DFT results

Compound; Symmetry; Case; Method; Work function φ [eV]
(110)-oriented N2 Sr1 surface; I4/mmm; N2 Sr1-terminated, with N2 Sr1 beneath; r²SCAN; 1.83
(110)-oriented H2 Tm1 surface; Fm-3m; -; r²SCAN; 2.10
(11-22)-oriented Ga16 Pb1 Y7 surface; P6/mmm; -; r²SCAN; 4.05
(11-20)-oriented As2 Pt1 Rb4 surface; R-3m; 14.5 Å film; r²SCAN; 2.15
(001)-oriented Au3 Pd4 surface; Immm; 9.9 Å film; HSE; 4.90
Ni2 Sn1 Te2; -; isolated sheet, two layers, turned 180°, Te over Sn; HSE06+D3(BJ); 5.16
(112)-oriented Al1 Ga1 La1 Zn2 surface; Imm2; Ga-terminated, with LaZnAl beneath; r²SCAN; 3.97
(110)-oriented cubic TiAl3 surface; -; terminated by 2 Al, with TiAl beneath; r²SCAN; 4.11